Simulation summary

| Compound | Space group | System | Method | Remark | Result |
|---|---|---|---|---|---|
| monoclinic Ag$_{8}$Zn$_{2}$Sn | C2/m | - | DFT (r2SCAN) | - | DOS(E$_{F}$) (with SOC) 0.24 per eV per atom |
| Fe6NiGe | C2/m | - | DFT (r2SCAN) | - | normalized volume derivative of the magnetic moment, (V/M)(dM/dV) 0.69; bulk modulus (K) 159 GPa |
| rhombohedral sulphur | - | +0.75% (0001) biaxial strain | DSH | - | calculated minimum direct energy gap 4.371 eV |
| K2ScGaBr6 | R-3 | - | r²SCAN+rVV10 shifted to the HSE06 gap | - | RI at 589 nm (polarization ⊥ c) 2.02; n$_{c}$(589 nm) 1.98 |
| Heusler NbNi$_{2}$Ga | Fm$\bar{3}$m | Ta incorporated on the Nb sublattice (Ta$_{Nb}$), 1 of 8 replaced | DFT (r2SCAN) | - | DOS near E$_{F}$ (about ±0.4 eV) 0.603 states/eV per atom |
| tetragonal KGaPo$_{2}$ | I4/mcm | - | DFT (PBEsol) | without LO-TO splitting | maximum zone-center phonon frequency (no LO-TO splitting) 195 1/cm |
| ZrTiSi2 | Amm2 | - | optB86b-vdW | - | volume per atom 16.3 A^3/atom |
| orthorhombic ThRu$_{2}$SiC | Cmcm | - | DFT (r2SCAN) | - | DOS(E$_{F}$) (with SOC) 0.37 per eV per atom |
| tetragonal SrCu$_{4}$Ag$_{8}$ | I4/mmm | - | DFT (r2SCAN) | - | mean Bader basin volume V$_{Bader}$ of Sr 17.8 Å³; mean Bader basin volume V$_{Bader}$ of Cu 13.7 Å³; mean Bader basin volume V$_{Bader}$ of Ag 18.5 Å³ |
| orthorhombic SrZnGa$_{2}$ | Pnma | - | DFT (r2SCAN) | - | mean Bader basin volume V$_{Bader}$ of Sr 19.9 Å³; mean Bader basin volume V$_{Bader}$ of Zn 19.9 Å³; mean Bader basin volume V$_{Bader}$ of Ga 24.8 Å³ |
| trigonal LiMnAlF$_{6}$ | P321 | - | r²SCAN+U | the magnetic order is undecided | net magnetic moment μ 0.19 μ_B/atom |
| monoclinic C$_{12}$H$_{9}$BrO | Cc | - | r²SCAN+rVV10 | - | energy above the convex hull 220 meV per atom; cohesive energy (E$_{coh}$) 5.17 eV atom⁻¹; ρ 1.70 g/cm3 |